BaCdSe2O8 in R-3 / r²SCAN / energy above hull 21 meV/atom / cohesive energy 3.99 eV/atom / density 5.05 g/cm³
RbAuI4O12 in C2 / r²SCAN / energy above hull 0.0 meV/atom / cohesive energy 2.86 eV/atom / density 5.42 g/cm³ / formation energy with spin-orbit coupling -0.449 eV/atom
RuLiCl6 in C2/m / r2SCAN+rVV10 / energy above hull 25 meV/atom / cohesive energy 3.06 eV/atom / density 2.96 g/cm³
V3Fe2CuO12 in P-1 / r2SCAN+U / energy above hull 66 meV/atom / density 3.70 g/cm³
UK2Cl8 in C2/m / r2SCAN+rVV10 / energy above hull 81 meV/atom / cohesive energy 3.57 eV/atom / density 3.05 g/cm³ / formation energy with spin-orbit coupling -1.924 eV/atom
Ba3Sb in P21/m / r2SCAN+rVV10 / energy above hull 100 meV/atom / cohesive energy 3.11 eV/atom / density 4.07 g/cm³ / formation energy with spin-orbit coupling -0.743 eV/atom
BaYGa3O7 in Cmm2 / r²SCAN / energy above hull 34 meV/atom / cohesive energy 5.54 eV/atom / density 5.27 g/cm³
Rb2Hg2UBr6 in C2/m / r2SCAN+rVV10 / energy above hull 123 meV/atom / cohesive energy 3.03 eV/atom / density 5.11 g/cm³ / formation energy with spin-orbit coupling -1.372 eV/atom
CeRb2S2Cl2 in I4/mmm / r2SCAN+rVV10 / energy above hull 103 meV/atom / cohesive energy 4.20 eV/atom / density 3.21 g/cm³
NiCuF4 in Pc / r2SCAN+U / energy above hull 17 meV/atom / density 4.94 g/cm³
Ba2Pb2YCu3O8 in P2221 / r2SCAN+U / energy above hull 0.0 meV/atom / density 7.42 g/cm³ / formation energy with spin-orbit coupling -1.949 eV/atom
Co3TeO6 in C2/c / r2SCAN+U / energy above hull 0.0 meV/atom / density 5.88 g/cm³ / formation energy with spin-orbit coupling -1.292 eV/atom
Al2SrCl8 in I41/acd / r2SCAN+rVV10 / energy above hull 11 meV/atom / cohesive energy 3.96 eV/atom / density 2.18 g/cm³
ordered Sr0.5Ca0.5AgBi in P3m1 / r2SCAN+rVV10 / energy above hull 3 meV/atom / cohesive energy 3.28 eV/atom / density 7.67 g/cm³ / formation energy with spin-orbit coupling -0.656 eV/atom
CoAgTeO6 in Cc / r2SCAN+U / energy above hull 58 meV/atom / density 6.21 g/cm³ / formation energy with spin-orbit coupling -0.837 eV/atom
Cs2BaHgF6 in Fm-3m / r²SCAN / energy above hull 60 meV/atom / cohesive energy 3.80 eV/atom / density 5.35 g/cm³ / formation energy with spin-orbit coupling -2.876 eV/atom
Cu2NiV3P6O24 in P1 / r2SCAN+U / energy above hull 52 meV/atom / density 3.56 g/cm³
BeLiFrF4 in P21/c / r²SCAN / energy above hull 0.0 meV/atom / density 4.67 g/cm³ / formation energy with spin-orbit coupling -3.316 eV/atom
BaCr2Se4O12 in P-1 / r2SCAN+U / energy above hull 0.0 meV/atom / density 4.54 g/cm³
IrLi3K2O6 in C2/m / r²SCAN / energy above hull 83 meV/atom / cohesive energy 4.02 eV/atom / density 4.14 g/cm³ / formation energy with spin-orbit coupling -1.477 eV/atom
Ca3C3Br2 in Cmcm / r²SCAN / energy above hull 0.0 meV/atom / cohesive energy 5.03 eV/atom / density 3.29 g/cm³
AlScCa2Se5 in Cmc21 / r²SCAN / energy above hull 34 meV/atom / cohesive energy 4.55 eV/atom / density 4.17 g/cm³
PdLa2CaO6 in P21/c / r²SCAN / energy above hull 0.0 meV/atom / cohesive energy 5.83 eV/atom / density 6.32 g/cm³
Ce2ONCl in P3m1 / r²SCAN / energy above hull 27 meV/atom / cohesive energy 6.08 eV/atom / density 5.72 g/cm³
Rb2MoO4 in Pnma / r²SCAN / energy above hull 7 meV/atom / cohesive energy 4.91 eV/atom / density 3.84 g/cm³ [lab value: density 3.831 g/cm³ (II, orthorhombic, Pmcn setting, X-ray powder diffraction)]
Rb3PaO4 in Cmmm / r²SCAN / energy above hull 36 meV/atom / cohesive energy 5.09 eV/atom / density 5.62 g/cm³ / formation energy with spin-orbit coupling -2.599 eV/atom
RbTeSe in C2 / r2SCAN+rVV10 / energy above hull 73 meV/atom / cohesive energy 2.77 eV/atom / density 4.18 g/cm³ / formation energy with spin-orbit coupling -0.753 eV/atom
Ba2Li2TeO6 in R-3m / r²SCAN / energy above hull 4 meV/atom / cohesive energy 4.70 eV/atom / density 5.70 g/cm³ / formation energy with spin-orbit coupling -2.276 eV/atom
MnZnTeSe in R3m / r2SCAN+rVV10 / energy above hull 37 meV/atom / cohesive energy 3.28 eV/atom / density 5.13 g/cm³ / formation energy with spin-orbit coupling -0.690 eV/atom
Cs2SnN6H12 in P-3 / r2SCAN+rVV10 / energy above hull 0.0 meV/atom / cohesive energy 3.34 eV/atom / density 3.52 g/cm³ / formation energy with spin-orbit coupling -0.398 eV/atom
K2Ti2O3Se2 in C2/m / r²SCAN / energy above hull 60 meV/atom / cohesive energy 5.09 eV/atom / density 3.46 g/cm³
OsNdO4 in Pna21 / r²SCAN (remark: 4f levels left out) / energy above hull 0.0 meV/atom / density 8.54 g/cm³ / net moment without 4f moments 0.00 μB per formula unit / formation energy with spin-orbit coupling -2.255 eV/atom